Computed values

With DFT (PBEsol), we obtain for CoNiGeSi in P4mm (on the lattice of PtNiGeSi) a magnetization M of 0.06 μ_B/atom. With r2SCAN meta-GGA, we obtain for Mn2Pd4InSn in R-3m a magnetization M of 1.11 μ_B/atom. Calculations on zirconium(I) iodide in P4/nmm with r²SCAN+rVV10 yield a magnetization M of 0.00 μ_B/atom. Calculations on ScMoO2(OH)2 in Fdd2 with r²SCAN+U yield a magnetization M of 0.00 μ_B/atom. Calculations on yttrium monochloride in P6_3/mmc with r2SCAN meta-GGA yield a magnetization M of 0.00 μ_B/atom. With r²SCAN+rVV10, we obtain for BaAu2Se2 in Fmmm a magnetization M of 0.00 μ_B/atom. Calculations on Os3Rh in Pm-3m with DFT (PBE) yield a magnetization M of 0.00 μ_B/atom. Calculations on ScCrS3 in R-3 with r²SCAN+rVV10 yield a magnetization M of 0.60 μ_B/atom.